Simulation summary

Task: estimate the CHGNet 0.3.0 (machine-learned potential) result for cubic cesium silver antimony chloride.
Answer: volume of the unit cell 1273 Å³ and number of atoms in the cell 40

Q: What does MACE-MPA-0 (machine-learned potential) give for La2Mg2Sb2O (I4/mmm, no. 139)?
A: The cell volume V (Z = 2) is 334.4 Å³ and the volume per atom is 23.88 Å³.

Task: estimate the DFT-HSE06 result for Ba4ZnCd (Cmmm).
Answer: cell volume V 558.8 Å³, number of formula units Z 2 and volume per atom 46.57 Å³

Task: estimate the r2SCAN-L result for PtAu5 (P-62m, no. 189).
Answer: unit cell volume (6 atoms) 105.9 Å³

Q: What does DFT-PBEsol give for PbSi5C5Sn (Cm, no. 8)?
A: The unit cell volume is 349.0 Å³ and the number of formula units Z is 2.

Q: What does HSE06+D3 give for Bi2PbTe2Se2 (R-3m, no. 166)?
A: The unit-cell volume (hexagonal axes) is 1252 Å³ and the number of atoms in the cell is 42.

Task: estimate the DFT-r2SCAN result for TlScS2 (P6_3/mmc, no. 194).
Answer: volume of the conventional unit cell 185.6 Å³ and number of atoms in the cell 8

Task: estimate the GFN1-xTB (tight binding) result for ordered Ge0.25Si0.75 (P-4m2, no. 115).
Answer: volume of the conventional unit cell (4 atoms) 90.23 Å³

Task: estimate the DFT-r2SCAN result for strontium aluminate (SrAl2O4) (P6_3, no. 173).
Answer: volume of the conventional unit cell (Z = 6) 576.7 Å³ and volume per atom 13.73 Å³

Task: estimate the r2SCAN+rVV10 result for OsSbTe (P21/c).
Answer: unit cell volume 269.2 Å³ and number of formula units Z 4

Q: What does DFT-PBEsol give for ReW3O12 (Cm, no. 8)?
A: The cell volume is 439.7 Å³, the number of formula units Z is 2 and the volume per atom is 13.74 Å³.

Q: What does PET-OMAD-S (machine-learned potential) give for ZnRh2Ir (I-4m2, no. 119)?
A: The volume of the unit cell is 108.2 Å³ and the number of atoms in the cell is 8.

Task: estimate the r2SCAN+rVV10 result for Be2K2TeS4 (Cmcm, no. 63).
Answer: unit cell volume (Z = 4) 837.4 Å³

Task: estimate the DFT-r2SCAN result for BiSnLa6 (P4/mmm, no. 123).
Answer: unit cell volume (Z = 1) 258.5 Å³

Task: estimate the optB88-vdW result for Be5ZnO6 (Cm) (remark: doubtful: the cell isn't fully relaxed).
Answer: unit cell volume (24 atoms) 187.2 Å³

Task: estimate the MACE-MPA-0 (machine-learned potential) result for Bi2AgHf6 (P-62m, no. 189).
Answer: cell volume V 200.8 Å³, number of formula units Z 1 and volume per atom 22.31 Å³

Task: estimate the EAM (force field) result for B20 AlPt (P2_13, no. 198).
Answer: unit cell volume 122.5 Å³ and number of atoms in the cell 8

Q: What does r2SCAN+rVV10 give for TaCS (P-3m1)?
A: The cell volume is 91.50 Å³ and the number of formula units Z is 2.

Q: What does PET-OMAD-S (machine-learned potential) give for BiNiBa2O6 (I4/mmm, no. 139)?
A: The unit cell volume is 270.8 Å³ and the number of atoms in the cell is 20.

Q: What does PET-OMAD-S+D3(BJ) (machine-learned potential) give for AgBiO2 (Pmc21) (remark: doubtful: it relaxed to a cell whose proportions differ from the given one's by over 8%)?
A: The cell volume V (Z = 2) is 115.3 Å³.

Task: estimate the DFT-r2SCAN result for Rh2LaB2N (I4/mmm, no. 139).
Answer: unit-cell volume (12 atoms) 151.0 Å³

Q: What does DFT-PBEsol give for Li6Sb4S9 (C2/m, no. 12)?
A: The unit cell volume is 795.3 Å³, the number of atoms in the cell is 38 and the volume per atom is 20.93 Å³.

Task: estimate the PET-OMAD-S (machine-learned potential) result for PbTlSbBr6 (P312, no. 149).
Answer: unit cell volume 335.0 Å³ and number of formula units Z 1

Task: estimate the rev-vdW-DF2 result for BePbS2 (P3m1, no. 156).
Answer: conventional cell volume 171.9 Å³ and number of atoms in the cell 8

Task: estimate the SCAN+rVV10 result for NaLiS (P42/mmc).
Answer: unit cell volume (Z = 2) 116.2 Å³

Task: estimate the TPSS result for InZnScY (F-43m, no. 216).
Answer: unit cell volume 356.9 Å³ and number of formula units Z 4

Q: What does DFT-r2SCAN give for barium stannate (BaSnO3) (C2/c, no. 15)?
A: The unit cell volume is 667.2 Å³ and the number of atoms in the cell is 40.

Task: estimate the DFT-r2SCAN result for Cd2PCl2 (C2/m, no. 12).
Answer: conventional cell volume (20 atoms) 488.0 Å³

Task: estimate the DFT-PBEsol result for AlYN2 (R-3m, no. 166).
Answer: cell volume V (hexagonal axes) 136.4 Å³ and number of formula units Z 3

Task: estimate the r2SCAN+D3(BJ) result for PdZrSrBaO6 (F-43m, no. 216).
Answer: cell volume V (Z = 4) 530.5 Å³ and volume per atom 13.26 Å³

Task: estimate the PBE+D3(BJ) result for wurtzite indium antimonide.
Answer: unit cell volume 140.2 Å³, number of atoms in the cell 4 and volume per atom 35.06 Å³

Task: estimate the DFT-PBEsol result for AlBa (Cmcm, no. 63).
Answer: volume of the conventional unit cell (Z = 4) 285.3 Å³